{"compound": "WNiSrBaO6", "space_group": "F-43m", "method": "r²SCAN+U", "total magnetic moment per atom [μ_B/atom]": 0.00}
{"compound": "Fr4VS4", "space_group": "P42/nmc", "method": "hybrid DFT (HSE06)", "calculated E_gap [eV]": 1.83}
{"compound": "F-43m CdS(110) on I-42d CuGaS2(110)", "method": "r²SCAN+rVV10", "work of separation W_sep [J/m²]": 0.52, "shortest nearest-neighbour distance across the interface [Å]": 2.36, "interface dipole potential step ΔV [eV]": -0.21}
{"compound": "BaB4O6F2", "space_group": "Cc", "method": "DFT (r2SCAN)", "m_e* (⊥ ab) [m_e]": 0.57, "electron m* (∥ b) [m_e]": 0.82, "effective electron mass in the a direction [m_e]": 0.85}
{"compound": "ZnAu5Cu4", "space_group": "P4/mmm", "method": "DFT (r2SCAN)", "average Bader volume per Cu atom [Å3]": 10.9, "average Bader volume per Au atom [Å3]": 18.5, "average Bader volume per Zn atom [Å3]": 11.2}
{"compound": "V2CoTe6", "space_group": "C2/m", "method": "r²SCAN+rVV10", "V_zz at the Co nucleus [×10²¹ V/m²]": -1.75, "η_Q(Co)": 0.47, "Co NQCC (absolute value) [MHz]": 17.8, "highest-frequency Co NQR line [MHz]": 3.72, "V_zz at the V nucleus [×10²¹ V/m²]": 3.78, "η_Q(V)": 0.33}
{"compound": "SnCe2K2Se6", "space_group": "C2/m", "method": "r²SCAN+rVV10", "effective mass of holes in the a direction [m_e]": 3.4, "effective hole mass parallel to b [m_e]": 4.3}
{"compound": "C2H10N2O8P2Zn2", "space_group": "C2/c", "method": "r²SCAN+rVV10", "stiffness coefficient c46 [GPa]": -2.5}
{"compound": "B4P3As", "space_group": "P3m1", "system": "+2.4% shear strain between [11-20] and [1-100]", "method": "hybrid DFT (HSE06)", "calculated E_gap [eV]": 1.41}
{"compound": "GdIr3C", "space_group": "Pm-3m", "method": "PET-OMat-S (machine-learned potential)", "Voigt–Reuss–Hill shear modulus [GPa]": 74.87, "E_VRH [GPa]": 202.6, "elastic stiffness constant C11 [GPa]": 314.4, "elastic stiffness constant C12 [GPa]": 187.9, "elastic stiffness constant C44 [GPa]": 83.78, "maximum phonon frequency at Γ (simulation cell) [cm-1]": 362.2}
{"compound": "Ir6MnCr5", "space_group": "Immm", "method": "DFT (r2SCAN)", "density of electronic states at ε_F [per eV per atom]": 1.14}
{"compound": "CuS2O7", "space_group": "P-1", "method": "r²SCAN and HSE06", "ion-clamped dielectric constant": 2.47, "ε_ion": 2.78, "index of refraction (n)": 1.57, "birefringence": 0.086, "below-bandgap Fresnel reflectance": 0.050, "α_e [Å³ per formula unit]": 10.7}
{"compound": "GaInZnTe4", "space_group": "I-4", "method": "r²SCAN+rVV10", "stiffness coefficient c16 [GPa]": 0.8}
{"compound": "BaNi2(AsO4)2", "space_group": "R-3", "method": "r²SCAN+U", "effective mass of electrons in the (001) plane [m_e]": 0.41, "conduction-band effective mass along c [m_e]": 0.51}
{"compound": "Mo3FeS4", "space_group": "P-1", "method": "DFT (r2SCAN)", "θ_CW [K]": 933}
{"compound": "BaSiB2O6", "space_group": "R-3", "system": "calculated at 600 K", "method": "DFT (r2SCAN)", "a-axis lattice thermal conductivity [W/m-K]": 5.3, "lattice thermal conductivity along [010] [W/m-K]": 5.3, "κ_lat (c axis) [W/m-K]": 1.6}
{"compound": "C3H20Cl2N2O5Pt", "space_group": "P-1", "method": "r²SCAN+rVV10", "m_e* (DOS) [m_e]": 5.6, "300 K effective density of conduction-band states N_C [cm⁻³]": 3.3e+20, "gap to the next-higher conduction band [eV]": 0.01, "hole DOS effective mass [m_e]": 17, "N_v at room temperature [cm⁻³]": 1.8e+21, "energy offset between the first and second valence bands [eV]": 0.05}
{"compound": "Hf2CBi", "space_group": "P63/mmc", "method": "AM05", "remark": "doubtful: it includes the strain energy of another functional's geometry", "formation energy per atom [eV atom⁻¹]": -0.66}
{"compound": "InCu5Sc12", "space_group": "Immm", "method": "DFT (r2SCAN)", "scandium 3d density of states at the Fermi energy per eV per scandium atom": 0.79, "copper 3d density of states at the Fermi energy per eV per copper atom": 0.089, "indium 5s density of states at the Fermi energy per eV per indium atom": 0.013, "indium 5p density of states at the Fermi energy per eV per indium atom": 0.31}
{"compound": "MgGeSbAs", "space_group": "P-4", "system": "(2+2) SL", "method": "hybrid DFT (HSE06)", "calculated E_gap [eV]": 1.16}
{"compound": "C28H24N2O4S4", "space_group": "P-1", "method": "r²SCAN+rVV10", "m_e* (DOS) [m_e]": 3.1, "300 K effective density of conduction-band states N_C [cm⁻³]": 1.4e+20, "gap to the next-higher conduction band [eV]": 0.10, "effective mass of a hole (m*_h) [m_e]": 15, "hole DOS effective mass [m_e]": 10, "N_v at room temperature [cm⁻³]": 8.3e+20}
{"compound": "Ag3NO4", "space_group": "P-43m", "method": "DFT (PBEsol)", "average volume per atom [Å3/atom]": 12.7}
{"compound": "HfOS", "space_group": "P213", "method": "r²SCANh", "formation energy per atom [eV atom⁻¹]": -2.84}
{"compound": "CsAcTe2", "space_group": "R-3m", "method": "MS-PBEl", "hole effective mass m_h* harmonically averaged over directions [m_e]": 0.540}